Calculated properties

According to r²SCAN, hexagonal FeMn₅Ge₃ (#193) (remark: has imaginary modes; without LO-TO splitting) has a highest-frequency Γ mode without LO–TO splitting of 298 cm-1.
At the PBEsol level, monoclinic AlIn₃NP₃ (#8) (+1.8% [001]/[010] shear strain) (remark: without LO-TO splitting) shows a highest-frequency Γ mode without LO–TO splitting of 478 cm-1.
According to PET-OMat-S (machine-learned potential), hexagonal dicobalt silicide (#189) (remark: without LO-TO splitting) has a highest-frequency Γ mode without LO–TO splitting of 499 cm-1.
According to r²SCAN, monoclinic RuAsTe (#14) (remark: without LO-TO splitting) has a highest-frequency Γ mode without LO–TO splitting of 264 cm-1.